Computed values

Mo, P = 7.5 GPa | PBEsol | average linear thermal expansion coefficient at 300 K: 4.216 10⁻⁶/K | Grüneisen coefficient at a temperature of 300 K: 1.512 | constant-pressure heat capacity (Cp) at 300 K: 23.59 J/(mol K) | third-law entropy at 298.15 K: 27.72 J/(mol K) [measured: Mo (Im-3m) at ambient pressure: Grüneisen parameter = 1.52, standard entropy = 28.66 J/(mol K) (298 K); Mo (bcc, Im-3m) at ambient pressure: linear thermal expansion coefficient = 5 10⁻⁶/K (273 to 373 K), heat capacity = 23.9 J/(mol K) (293 K)]
rhombohedral Al3 Ba3 Ge2 H3 Si1 [R3, no. 146] | PET-OMAD-S (machine-learned potential) | average linear thermal expansion coefficient at 300 K: 14.64 10⁻⁶/K | Grüneisen coefficient at a temperature of 300 K: 1.298 | constant-pressure heat capacity (Cp) at 300 K: 230.2 J/(mol K) | third-law entropy at 298.15 K: 321.0 J/(mol K)
B1 InN | PBEsol | average linear thermal expansion coefficient at 300 K: 11.24 10⁻⁶/K | Grüneisen coefficient at a temperature of 300 K: 2.149 | constant-pressure heat capacity (Cp) at 300 K: 43.46 J/(mol K) | third-law entropy at 298.15 K: 48.22 J/(mol K) [measured: InN (P63mc): standard entropy = 10.4 cal/(mol K) (298.15 K); InN (wurtzite, P63mc): linear thermal expansion coefficient = 3.8 10⁻⁶/K (298 K), heat capacity = 41.2 J/(mol K) (300 K)]
Pd [Fm-3m], at 6 GPa | PBEsol | average linear thermal expansion coefficient at 300 K: 8.886 10⁻⁶/K | Grüneisen coefficient at a temperature of 300 K: 2.150 | constant-pressure heat capacity (Cp) at 300 K: 25.33 J/(mol K) | third-law entropy at 298.15 K: 34.59 J/(mol K) [measured: Pd (Fm-3m) at ambient pressure: Grüneisen parameter = 2.18 (at normal volume (V/V0 = 1)), heat capacity = 25.9 J/(mol K) (273 to 373 K, 99.5% purity), standard entropy = 37.6 J/(mol K) (298 K); Pd (fcc, Fm-3m) at ambient pressure: linear thermal expansion coefficient = 11.8 10⁻⁶/K (293 K)]